Computed values

## Pm6UO12 (space group R-3, #148)
r²SCAN results
nearest-neighbour U–O distance: 2.09 Å
nearest-neighbour Pm–O distance: 2.30 Å

## C15H15ClN4O4 (space group P-1, #2)
r²SCAN+rVV10 results
mean Bader atomic volume of carbon: 9.5 Å^3
mean Bader atomic volume of hydrogen: 5.7 Å^3
mean Bader atomic volume of oxygen: 16.5 Å^3
mean Bader atomic volume of nitrogen: 11.7 Å^3
mean Bader atomic volume of chlorine: 27.4 Å^3

## Hf5Pt4Au (space group P4/mmm)
r²SCAN results
calculated electronic band gap: 0.00 eV

## Sr2(CN2)Cl2 (space group C2/m, #12), temperature: 600 K
r²SCAN results
Λ_median of heat-carrying phonons: 9.5 nm
median speed of heat-carrying phonons: 2.3 km/s
thermal-conductivity-weighted median phonon lifetime: 3.6 ps

## Y3MgFe (space group C2/m, #12)
r²SCAN results
bulk modulus: 42 GPa

## Ga2Al4P3Sb3 (space group P-4m2, #115), (001) in-plane biaxial strain of -2.4%
HSE12s results
calculated direct band gap: 1.090 eV
mh* (harmonic average over directions): 0.223 m₀

## BaTe2O6 (space group Cmcm, #63)
r²SCAN results
single-crystal elastic constant C11: 203 GPa
single-crystal elastic constant C12: 33.1 GPa
single-crystal elastic constant C13: 83.9 GPa
single-crystal elastic constant C22: 102 GPa
single-crystal elastic constant C23: 37.7 GPa
single-crystal elastic constant C33: 245 GPa

## CuIn5Te8 (space group C2, #5), (101) surface plane
r²SCAN+rVV10 results
surface energy γ: 0.54 J m-2

## NbWS4 (space group Pm)
rev-vdW-DF2 results
ρ_calc: 6.07 g/cm³
energy relative to the most stable decomposition products: 6 meV per atom
DOS at EF: 0.42 per eV per atom

## ordered RbCl0.25Br0.75 (space group Pm-3m, #221), +2.4% uniaxial deformation along [110], cell otherwise fixed
PBEsol results
lowest q = 0 optical phonon frequency ν_opt (minus sign if imaginary): 31.93 1/cm

## Al2GeO4F2 (space group Pnma), at 600 K
r²SCAN results
Λ_median of heat-carrying phonons: 33 nm
median speed of heat-carrying phonons: 4.3 km/s
thermal-conductivity-weighted median phonon lifetime: 7.2 ps

## C8H11N5 (space group P-1, #2)
r²SCAN+rVV10 shifted to the HSE06 gap results
na(589 nm): 1.58
refractive index for 589 nm light polarised at an angle of 35° to the b-axis: 1.69
n(589 nm) at 54° from c: 2.02